{"formula": "Mg3ZnSe4", "sg": "P-43m", "xc": "r2SCAN meta-GGA", "conventional cell volume (8 atoms) [Å³]": 202.5}
{"formula": "Hf3AuN", "sg": "Pm-3m", "xc": "DFT (PBEsol)", "unit cell volume [Å³]": 82.42, "number of atoms in the cell": 5, "volume per atom [Å³]": 16.48}
{"formula": "Y5Rh2O12", "sg": "C2/m", "xc": "SevenNet-0 (machine-learned potential)", "unit cell volume (38 atoms) [Å³]": 510.9}
{"formula": "K2VS2F", "sg": "P2/m", "xc": "r2SCAN meta-GGA", "volume of the unit cell (12 atoms) [Å³]": 339.4}
{"formula": "TaRuRhGa", "sg": "I-4m2", "xc": "DFT (PBEsol)", "volume of the conventional unit cell (8 atoms) [Å³]": 116.0}
{"formula": "VFe3", "sg": "Pm-3n", "xc": "DFT (PBEsol)", "remark": "doubtful", "unit-cell volume (Z = 2) [Å³]": 91.07}
{"formula": "WHICl", "sg": "P21/m", "xc": "r2SCAN+U+rVV10", "cell volume V (8 atoms) [Å³]": 200.5}
{"formula": "nickeline (NiAs)", "sg": "P63/mmc", "xc": "r2SCAN meta-GGA", "unit cell volume [Å³]": 56.36, "number of formula units Z": 2}